Calculated properties

- CaIrO₃ in R3̄, No. 148: r2SCAN meta-GGA atomization energy per atom with SOC 5.22 eV per atom
- β-La2WO6 in P212121: r2SCAN meta-GGA atomization energy per atom with SOC 6.86 eV per atom